First-principles data

## tetragonal Ba1 Cu1 Mg1 (No. 139)
r2SCAN results
mean atoms-in-molecules (AIM) charge on Ba: 0.95 e
mean atoms-in-molecules (AIM) charge on Mg: 1.17 e
mean atoms-in-molecules (AIM) charge on Cu: -2.12 e

## orthorhombic Ca2 In1 N1 (No. 63)
HSE06 + spin-orbit coupling results
undoped conductivity σ along lattice vector a divided by scattering time τ at room temperature: 270 ×10¹⁸ per Ω m s
undoped conductivity σ along lattice vector a divided by scattering time τ at 600 K: 270 ×10¹⁸ per Ω m s
undoped conductivity σ along lattice vector a divided by scattering time τ at 900 K: 270 ×10¹⁸ per Ω m s

## rhombohedral lanthanum scandium oxide (No. 167)
GW (G0W0@r2SCAN) results
quasi-particle pole strength at the valence band top: 0.77
renormalisation factor Z at the conduction-band minimum: 0.80

## tetragonal C1 Ga1 Ti2 V1 (No. 123)
r2SCAN results
σ_abs/V for a small spherical nanoparticle in water at λ = 400–700 nm: 11 μm²/μm³
σ_abs/V for a small spherical nanoparticle in water at λ = 700–1350 nm: 4.0 μm²/μm³

## Si (001)–Ni interface
r2SCAN results
specific interface energy γi: -1.03 J m-2

## C8H8N2O2 (P-1)
r2SCAN+rVV10 results
ΔE(VB1–VB2): 0.01 eV

## trigonal F1 Rh1 Se1 (No. 156), holes in the valence band
r2SCAN + spin-orbit coupling results
remark: The undoped crystal's own electrons and holes change the coefficient by 10 μV/K or more up to 10¹⁸ per cm³ at 900 K, and the second set's often at heavier doping and lower temperature too. Those values hang on the gap, and on giving electrons and holes the same relaxation time. r2SCAN usually makes a gap too narrow. HSE06 gives these bands a gap of 1.67 eV
maximum power factor per unit relaxation time (PF/τ) at room temperature: 4.1 ×10¹⁰ W/(m K² s)
maximum power factor per unit relaxation time (PF/τ) at 600 K: 11 ×10¹⁰ W/(m K² s)
maximum power factor per unit relaxation time (PF/τ) at 900 K: 21 ×10¹⁰ W/(m K² s)

## cubic Rh1 Sc1 Te1 (No. 216)
r2SCAN results
a: 6.276 angstrom
crystal density: 7.401 g/cm3
average nearest-neighbour interatomic distance: 2.718 angstrom

## cubic ordered In0.25Al0.75P (No. 215), (110) facet, terminated by P over 2 Al, from the bulk band edges
HSE06 results
surface ionization potential: 6.13 eV

## orthorhombic B2 Pu1 Ru1 (No. 62)
r2SCAN results
mean atoms-in-molecules (AIM) charge on Pu: 1.35 e
mean atoms-in-molecules (AIM) charge on Ru: -0.28 e
mean atoms-in-molecules (AIM) charge on B: -0.53 e

## tetragonal Cl2 Cs2 N2 O6 Pb1 (No. 141)
r2SCAN results
remark: without LO-TO splitting
ω_max(Γ): 1500 cm^-1

## monoclinic Hg1 S3 Sn1 (No. 11)
HSE06+D3 results
V/N: 22.7 Å3/atom